Compound; Symmetry; System; Method; Remark; Result
EuCa2BaSb2O; I4mm, No. 107; -; r2SCAN+rVV10; -; "sizes of spin moments (with spin-orbit coupling, Eu) 6.67 μB; net spin moment (with spin-orbit coupling) 6.96 μB per formula unit"
rock-salt ScBi; Fm-3m; -; r²SCAN; -; "shear modulus 36.4 GPa; Young's modulus 92 GPa"
C9H8MgN2O6; Cc; -; r2SCAN+rVV10; -; formation energy -0.72 eV per atom
NiPt9Sc2; P4/mmm, No. 123; Au atom occupying a Pt lattice site (Au_Pt) (site 1 of 4), on 1 of 18 sublattice sites; GGA-PBEsol; doubtful; "net spin moment of the cell 1.147 μB; largest spin moment on one atom 0.333 μB"